| Compound | Symmetry | Case | Theory | Sommerfeld constant [mJ/(mol K²)] |
|---|---|---|---|---|
| Ni3S | C2/m | at 10 GPa | PBEsol+DMFT | 13.484 |
| Sn$_2$WNb$_5$ | P$\bar{4}$m2 | - | PBEsol+DMFT | 24.664 |
| CoIrScGe | F$\bar{4}$3m | under 5 GPa pressure | PBEsol+DMFT | 30.156 |
| (111)-oriented Pt$_3$Rh surface | Pm$\bar{3}$m | slab thickness = 4.5 Å | PBEsol+DMFT | 22.920 |